formula, space group, case, functional, remark, result
As₂Te₅, C2/m, -, r²SCAN + SOC, "The undoped crystal's own electrons and holes change the coefficient by 10 μV/K or more up to 10²⁰ per cm³ at 300 K, up to 10²⁰ at 600 K and up to 10²¹ at 900 K, and the second set's often at heavier doping and lower temperature too. Those values, of which some even have their sign reversed, hang on the overlap, and on giving electrons and holes the same relaxation time. r2SCAN can close a real gap. HSE06 gives these bands no gap", "undoped electrical conductivity over relaxation time along the best-conducting direction at 300 K 8.8 ×10¹⁸ per Ω m s; undoped electrical conductivity over relaxation time along the best-conducting direction at 600 K 15 ×10¹⁸ per Ω m s; undoped electrical conductivity over relaxation time along the best-conducting direction at 900 K 25 ×10¹⁸ per Ω m s; σ2/τ (undoped, 300 K) 8.6 ×10¹⁸ per Ω m s; σ2/τ (undoped, 600 K) 12 ×10¹⁸ per Ω m s; σ2/τ (undoped, 900 K) 17 ×10¹⁸ per Ω m s"
BiAg₃, P6₃/mmc, -, r²SCAN, -, average Bader charge of Ag -0.03 e; average Bader charge of Bi 0.09 e
C₁₅H₁₇N₃O₃S, P1̄, -, r²SCAN+rVV10, -, ΔHf -0.17 eV atom⁻¹
InTeO₃Cl, P2₁/c, -, r²SCAN, -, r2SCAN-calculated gap in the absence of spin-orbit effects 3.65 eV
langasite-type NbGa₃Sr₃Si₂O₁₄, -, -, r²SCAN, -, no 1.792; refractive index nc (E ∥ c) 1.866
NaAsTeO₆, P3̄1c, -, r²SCAN shifted to the HSE06 gap, -, ordinary index no at 589 nm (E ⊥ c) 1.85; refractive index along the c axis at 589 nm 1.74
tetragonal CdAg₂I₄, I4̄2m, "(100) biaxial strain, ε = +2.4%", HSE06, -, min. optical phonon freq. at Γ (imag. as negative) 28.59 cm^-1
Th3Cd2C, Cmmm, -, r²SCAN, -, average volume per atom 25.6 Å3/atom
NpSrTl₂S₄, P2/m, -, r²SCAN+rVV10 shifted to the HSE06 gap, -, calculated absorption onset energy minus bandgap 0.74 eV; direct absorption onset at α = 10 μm⁻¹ 3.08 eV; direct absorption coefficient at 589 nm 1.0 per μm; ideal solar cell efficiency for a 0.5 μm thick absorber with direct absorption only 12.3 %
SnCr₂K₂S₆, C2/m, -, r²SCAN, -, average volume per atom 23.0 Å3/atom
Mo₂Ta₆Hf, C2/m, -, r²SCAN, -, ΔHf -0.08 eV atom⁻¹
PdGeS3, C2/m, "interstitial H, in the growth that favours it most", r²SCAN+rVV10 with HSE06 band edges, -, midgap formation energy 1.08 eV
C₃H₉F₆N₃O₂V₂, P222₁, -, r²SCAN+U+rVV10, -, mean atoms-in-molecules (AIM) basin volume for V 7.3 Å^3; mean atoms-in-molecules (AIM) basin volume for C 10.2 Å^3; mean atoms-in-molecules (AIM) basin volume for O 19.2 Å^3; mean atoms-in-molecules (AIM) basin volume for N 13.7 Å^3; mean atoms-in-molecules (AIM) basin volume for H 3.5 Å^3; mean atoms-in-molecules (AIM) basin volume for F 14.1 Å^3
CuBSSe, Cc, -, PET-OMAD-S (machine-learned potential), -, K0 109 GPa
galaxite (Al₂MnO₄), -, temperature: 300, r²SCAN+U, -, "Γ_4ph/Γ_total of heat-carrying phonons at 300 K (r2SCAN+U, BTE) 2.8 %; mean free path at which the normalized cumulative κph reaches 0.5 at 300 K in r²SCAN+U BTE calculations 57.2 nm"
PuCa₂NaBr₈, P2/m, -, r²SCAN+U, -, sodium electric field gradient (Vzz) -0.25 ×10²¹ V/m²; EFG asymmetry (Na) 0.51; absolute value of eQV_zz/h at the sodium nucleus 0.634 MHz; highest Na NQR frequency 0.330 MHz; calcium electric field gradient (Vzz) -0.67 ×10²¹ V/m²; EFG asymmetry (Ca) 0.45
Al₃Sr₃Ge₂SbO₁₄, P321, "fluorine on the oxygen site (F_O), 2d site at (1/3, 2/3, 0.82), at the chemical potential limit minimizing the defect formation energy", r²SCAN with HSE06 band edges, -, defect formation energy at the valence band maximum (q = +1) -2.12 eV; defect formation energy at the valence band maximum (q = 0) 2.27 eV; defect formation energy at the valence band maximum (q = -1) 5.76 eV
C₁₇H₂₁N, P1̄, -, r²SCAN + SOC, -, VB spin splitting 0.00 meV; valence-band spin-splitting constant 0.00 eV Å; spin splitting of the conduction band 0.00 meV; conduction-band spin-splitting coefficient α 0.00 eV Å
VCr₂MnO₈, Cmmm, -, r²SCAN+U, -, mean atoms-in-molecules (AIM) basin volume for Mn 6.7 Å^3; mean atoms-in-molecules (AIM) basin volume for Cr 7.0 Å^3; mean atoms-in-molecules (AIM) basin volume for V 6.2 Å^3; mean atoms-in-molecules (AIM) basin volume for O 10.9 Å^3
In₅CoHf, P4/mmm, -, r²SCAN, -, average interband ε₂ between 800 and 2500 nm 27
Pu₂Cs₂O₇, C2/m, -, r²SCAN, -, effective mass of electrons along the crystallographic b axis 3.6 mₑ
CrCa₅N₅, Pbcm, -, r²SCAN, -, effective mass of holes in the c direction 3.7 mₑ; a-axis hole effective mass 9.1 mₑ
BeZn6Te7, R3, -, PET-OMAD-S (machine-learned potential), -, min. optical phonon freq. at Γ (imag. as negative) 56.23 cm^-1
BaZrO3, I4/mcm, -, r²SCAN, -, Ba-projected mean phonon frequency 96 cm^-1; Zr-projected mean phonon frequency 231 cm^-1; O-projected mean phonon frequency 357 cm^-1